{"compound": "Ga3AgPd5", "space_group": "P6_3/mcm, no. 193", "method": "r2SCAN meta-GGA", "ε′(633 nm)": -6.7, "optical dielectric constant (imaginary part, 633 nm)": 12}
{"compound": "Zr3TiRh4", "space_group": "P4/mmm", "method": "r2SCAN meta-GGA", "ε′(633 nm)": -1.6, "optical dielectric constant (imaginary part, 633 nm)": 17}
{"compound": "LaOs2B2", "space_group": "Fddd", "method": "r2SCAN meta-GGA", "ε′(633 nm)": 11, "optical dielectric constant (imaginary part, 633 nm)": 22}
{"compound": "In12ScY3", "space_group": "P4/mmm, no. 123", "method": "r2SCAN meta-GGA", "ε′(633 nm)": -18, "optical dielectric constant (imaginary part, 633 nm)": 31}
{"compound": "Hf2Cu3Ga4", "space_group": "Cmce", "method": "r2SCAN meta-GGA", "ε′(633 nm)": -3.1, "optical dielectric constant (imaginary part, 633 nm)": 21}
{"compound": "Y3Ca2Se6", "space_group": "C2/m, no. 12", "method": "r2SCAN+rVV10", "ε′(633 nm)": 4.7, "optical dielectric constant (imaginary part, 633 nm)": 0.28}
{"compound": "PdRhNi2", "space_group": "Pmmm, no. 47", "method": "r2SCAN meta-GGA", "ε′(633 nm)": -21, "optical dielectric constant (imaginary part, 633 nm)": 25}
{"compound": "CuBaGe", "space_group": "P-6m2, no. 187", "method": "r2SCAN meta-GGA", "ε′(633 nm)": -7.2, "optical dielectric constant (imaginary part, 633 nm)": 8.8}
{"compound": "In9Ni2Ba", "space_group": "P6/mmm, no. 191", "method": "r2SCAN meta-GGA", "ε′(633 nm)": -14, "optical dielectric constant (imaginary part, 633 nm)": 26}
{"compound": "Rh3La4", "space_group": "I-43d, no. 220", "method": "r2SCAN meta-GGA", "ε′(633 nm)": 1.1, "optical dielectric constant (imaginary part, 633 nm)": 24}
{"compound": "In2Pd2Mg", "space_group": "P4/mbm, no. 127", "method": "r2SCAN meta-GGA", "ε′(633 nm)": -6.3, "optical dielectric constant (imaginary part, 633 nm)": 28}
{"compound": "CuNiMg6", "space_group": "Amm2, no. 38", "method": "r2SCAN meta-GGA", "ε′(633 nm)": -22, "optical dielectric constant (imaginary part, 633 nm)": 21}
{"compound": "Ca2Pd3AuIn2", "space_group": "P3m1", "method": "r2SCAN meta-GGA", "ε′(633 nm)": -8.0, "optical dielectric constant (imaginary part, 633 nm)": 7.9}
{"compound": "KPdF6", "space_group": "R-3m", "method": "r2SCAN meta-GGA", "ε′(633 nm)": 1.4, "optical dielectric constant (imaginary part, 633 nm)": 1.7}
{"compound": "ZnHf5Sb3", "space_group": "P6_3/mcm, no. 193", "method": "r2SCAN meta-GGA", "ε′(633 nm)": 0.77, "optical dielectric constant (imaginary part, 633 nm)": 23}
{"compound": "Ga2Au7Cu2", "space_group": "C2/m, no. 12", "method": "r2SCAN meta-GGA", "ε′(633 nm)": -16, "optical dielectric constant (imaginary part, 633 nm)": 11}
{"compound": "BaIr2As2", "space_group": "C2/c", "method": "r2SCAN meta-GGA", "ε′(633 nm)": 2.9, "optical dielectric constant (imaginary part, 633 nm)": 14}
{"compound": "Sn4Mg4Sr3", "space_group": "Immm, no. 71", "method": "r2SCAN meta-GGA", "ε′(633 nm)": 23, "optical dielectric constant (imaginary part, 633 nm)": 26}
{"compound": "Pd4Mg4Sr3", "space_group": "Immm, no. 71", "method": "r2SCAN meta-GGA", "ε′(633 nm)": -8.5, "optical dielectric constant (imaginary part, 633 nm)": 11}
{"compound": "Al2Ni3Ca", "space_group": "P6/mmm, no. 191", "method": "r2SCAN meta-GGA", "ε′(633 nm)": -10, "optical dielectric constant (imaginary part, 633 nm)": 8.5}
{"compound": "Cr2NiRu", "space_group": "P4/mmm", "method": "r2SCAN meta-GGA", "ε′(633 nm)": 3.9, "optical dielectric constant (imaginary part, 633 nm)": 35}
{"compound": "Ca2Rh5B2Bi", "space_group": "P4/mbm, no. 127", "method": "r2SCAN meta-GGA", "ε′(633 nm)": 0.95, "optical dielectric constant (imaginary part, 633 nm)": 20}
{"compound": "Cu2AcYGe2", "space_group": "P-3m1, no. 164", "method": "r2SCAN meta-GGA", "ε′(633 nm)": -1.1, "optical dielectric constant (imaginary part, 633 nm)": 19}
{"compound": "GaZnCu3", "space_group": "Cmcm, no. 63", "method": "r2SCAN meta-GGA", "ε′(633 nm)": -15, "optical dielectric constant (imaginary part, 633 nm)": 7.3}
{"compound": "PdNiSb", "space_group": "P4/nmm, no. 129", "method": "r2SCAN meta-GGA", "ε′(633 nm)": -5.8, "optical dielectric constant (imaginary part, 633 nm)": 11}
{"compound": "GaCu2NiLa", "space_group": "Imm2, no. 44", "method": "r2SCAN meta-GGA", "ε′(633 nm)": -10, "optical dielectric constant (imaginary part, 633 nm)": 18}
{"compound": "Ni3Co3Ti2", "space_group": "Pmmm, no. 47", "method": "r2SCAN meta-GGA", "ε′(633 nm)": 7.5, "optical dielectric constant (imaginary part, 633 nm)": 55}
{"compound": "InPt2La", "space_group": "R-3m, no. 166", "method": "r2SCAN meta-GGA", "ε′(633 nm)": -2.5, "optical dielectric constant (imaginary part, 633 nm)": 11}
{"compound": "GaAg2Mg3", "space_group": "P4/mmm, no. 123", "method": "r2SCAN meta-GGA", "ε′(633 nm)": -29, "optical dielectric constant (imaginary part, 633 nm)": 16}
{"compound": "CuIrRhZr", "space_group": "Pmmm, no. 47", "method": "r2SCAN meta-GGA", "ε′(633 nm)": 16, "optical dielectric constant (imaginary part, 633 nm)": 36}
{"compound": "Sn5Zn2Sr5", "space_group": "C2/m, no. 12", "method": "r2SCAN meta-GGA", "ε′(633 nm)": -3.5, "optical dielectric constant (imaginary part, 633 nm)": 16}
{"compound": "TaSi", "space_group": "Immm, no. 71", "method": "r2SCAN meta-GGA", "ε′(633 nm)": 4.9, "optical dielectric constant (imaginary part, 633 nm)": 22}